First-principles data

formula; symmetry; system; functional; remark; result
Sb1 Sn5 Te4; I4/m; -; r²SCAN+rVV10; -; "hyperbolic bandwidth 0.00 eV; mean ε2 over 800–2500 nm (interband only, no Drude term) 38"
P4/nmm HfSiS(001) on Fm-3m Cs2TeCl6(100), fit 2; -; -; r²SCAN+rVV10; this method failed a lab check: work of separation; work per unit area to separate the interface into two free surfaces 0.148 J m-2
As1 Te2 Y3; P3̄m1; -; r2SCAN meta-GGA; without LO-TO splitting; highest Γ-point phonon frequency 207 1/cm
G-phase Nb₆Ni₁₆Ge₇; -; -; r2SCAN meta-GGA; -; "plasma frequency ω_p 1.9 eV; Fermi-surface rms of the electron group velocity 0.16 ×10⁶ m/s; Fermi-level density of states g(E_F) summed over spin 0.71 per eV per atom; λ_e-ph 0.34; transport electron-phonon coupling constant 0.35; phonon energy at which the cumulative transport electron-phonon coupling reaches half its total 18 meV"
film of Cr₂AlC (0001) on FePt (100); -; -; r²SCAN+rVV10; -; shortest nearest-neighbor distance across the interface 2.38 Å
orthorhombic perovskite calcium zirconium sulfide; -; -; r²SCAN+SOC; -; "a-axis Seebeck coefficient α_a (undoped, T = 900 K) -550 uV/K; Seebeck coefficient S_c of the undoped material at 900 K -310 uV/K"
Mo1 O7 Te1 Zn2; P2₁; missing tellurium atom; r²SCAN with HSE06 band edges; further charges may be stable; "number of unpaired electrons in the +2 charge state 0.00; number of unpaired electrons in the +1 charge state 1; number of unpaired electrons in the 0 charge state 0.00; number of unpaired electrons in the -2 charge state 0.00; number of unpaired electrons in the -3 charge state 1; number of unpaired electrons in the -4 charge state 0.00"
Ca2 O3 Zn1; Cmc2₁; substitutional lithium impurity at the calcium site, in the growth that favours it most; r²SCAN with HSE06 band edges; further charges may be stable; "defect formation energy ΔH_D,q (q = +1, E_F = E_V) 1.01 eV; defect formation energy ΔH_D,q (q = 0, E_F = E_V) 0.99 eV; defect formation energy ΔH_D,q (q = -1, E_F = E_V) 2.11 eV"
cubic barium fluoride; -; -; r2SCAN meta-GGA; -; specific heat capacity at constant volume c_V (T = 298 K) 0.397 J/g·K
Ag2 O12 Sr1 V4; P4/nbm; -; HSE06 hybrid DFT; -; theoretical band gap E_g 3.80 eV
S3 Se1 Sn1 Zr1; Pmn2₁; freestanding sheet, 5 layers; r²SCAN+D3(BJ); -; cleavage energy E_cl 0.32 J m-2
alpha-magnesium silver antimonide; -; substitutional lithium impurity at the magnesium site, in the growth that favours it most; r²SCAN with HSE06 band edges; -; "defect formation energy ΔH_D,q (q = 0, E_F = E_V) 0.25 eV; defect formation energy ΔH_D,q (q = -1, E_F = E_V) 0.25 eV"
Nb2 Pd1 Ta2; Fmmm; -; r2SCAN meta-GGA; -; "Drude plasma frequency 5.47 eV; Fermi-surface rms average of v_F 4.24 ×10⁵ m/s; ρ_0 × λ 7.87 ×10⁻¹⁶ Ω m²; smallest principal plasma frequency 4.26 eV; largest principal plasma frequency 6.72 eV; product of resistivity and electron mean free path along the most favourable axis 5.27 ×10⁻¹⁶ Ω m²"
B10 Co1 Sr2; Pbam; -; r2SCAN meta-GGA; -; "V_zz(Sr) 3.40 ×10²¹ V/m²; electric field gradient asymmetry η at the strontium nucleus 0.57; magnitude of the Sr quadrupole coupling constant 25.1 MHz; highest pure quadrupole resonance frequency of strontium 4.07 MHz; V_zz(Co) -10.9 ×10²¹ V/m²; electric field gradient asymmetry η at the cobalt nucleus 0.24"
Cl3 H3 S3 Ti1 Zr2; Cm; -; r²SCAN+D3(BJ); -; min. optical phonon freq. at Γ (imag. as negative) 139.6 1/cm
Mn1 Te4 Y2; Fd3̄m; -; r²SCAN+rVV10; -; "mean net atomic charge of Y from Bader analysis 1.87 e; mean net atomic charge of Mn from Bader analysis 1.03 e; mean net atomic charge of Te from Bader analysis -1.19 e"
La3SbN2; Pmmn; -; HSE06 hybrid DFT; -; "theoretical minimum direct band gap 0.18 eV; theoretical band gap in the presence of spin-orbit coupling 0.20 eV"
BaSrY4Cu2O10; Pmc21; -; HSE06 hybrid DFT; -; magnitude of the largest Cu magnetic moment within atomic spheres 0.71 μ_B
Bi1 Ca1 I1 O2; I4mm; (100)-oriented surface, 8.0 Å film; HSE06 hybrid DFT; -; theoretical minimum direct band gap 3.133 eV
Mo3WN2; Pmm2; +2% uniaxial strain along [001]; r2SCAN meta-GGA; -; "unit cell dimension a 2.855 Å; lattice parameter b 4.178 Å; lattice parameter c 6.083 Å; ρ_calc 11.44 g cm⁻³; mean nearest-neighbor separation 2.118 Å; shortest N–neighbor distance in the first coordination shell 2.105 Å"
Cu2 K2 Te4 V1; C222; -; r²SCAN+rVV10; -; "distance between the nearest vanadium and tellurium atoms 2.58 Å; distance between the nearest copper and tellurium atoms 2.59 Å; distance between the nearest potassium and tellurium atoms 3.64 Å"
Fe2 Lu1 O4; Pm; -; r²SCAN+U; -; second-order elastic constant C46 1.3 GPa
AgCu3V4O12; Im-3; -; r2SCAN meta-GGA; -; "second-order elastic constant C11 440 GPa; second-order elastic constant C12 142 GPa; second-order elastic constant C44 96.4 GPa"
Ga1 Rh2 Sb1 Ta2; I4̄2d; -; r2SCAN meta-GGA; -; "shear modulus of elasticity 75.8 GPa; modulus of elasticity in tension 200 GPa; Poisson coefficient 0.32; ρ_calc 11.4 g cm⁻³; bulk modulus B 185 GPa; universal anisotropy 0.16"
Al2 Au5 Zn5; R3̄m; -; r2SCAN meta-GGA; -; N(E_F) including spin-orbit coupling 0.23 per eV per atom
Ga1 Ir2 Mn1; P4/mmm; -; r2SCAN meta-GGA; -; DOS at the Fermi level 0.38 per eV per atom
SiSe₂ (silicon diselenide); P2₁/c; -; r²SCAN+rVV10; -; average electron effective mass 1.40 m0
Cs2 Se6 U2 Zr1; C2/m; -; r²SCAN+rVV10; -; "magnitude of the Zr quadrupole coupling constant 3.61 MHz; highest pure quadrupole resonance frequency of zirconium 1.02 MHz"
As1 Au1 Cs1 Rb1; Ama2; -; r²SCAN+rVV10; -; energy separation between the two highest valence bands 0.67 eV
Mo1 Nb1 Ta1 V1; Imm2; -; r2SCAN meta-GGA; -; "saturation magnetic polarisation J_s 0.098 T; spin polarization P at the Fermi energy -13 %"
Y3NiAl3Ge2; P-62m; -; r²SCAN with the coupling to phonons; -; Sommerfeld constant from r2SCAN with any spin-orbit coupling correction included 12.48 mJ/(mol K²)
cubic calcium stannate; -; -; HISS; -; min. optical phonon freq. at Γ (imag. as negative) -124.0 1/cm